Computed values

Calculations on Tm2O2S in P-3m1 with r2SCAN yield a S_vib at 50 K of 9.0 J/(mol K), a S_vib at 100 K of 33.0 J/(mol K), a S_vib at 200 K of 81.0 J/(mol K), a S_vib at 298 K of 119.5 J/(mol K), a S_vib at 600 K of 198.5 J/(mol K) and a S_vib at 1000 K of 260.5 J/(mol K).
With r2SCAN, we obtain for Ba2Ir2Ge2B in C2/m a hull distance of 0.0 meV/atom, an atomisation energy per atom of 5.33 eV atom⁻¹, a DOS(E_F) of 0.33 per eV per atom, a γ_band of 5.39 mJ/(mol K²), a ρ of 8.24 g/cm3 and a formation enthalpy with spin-orbit coupling of -0.709 eV atom⁻¹.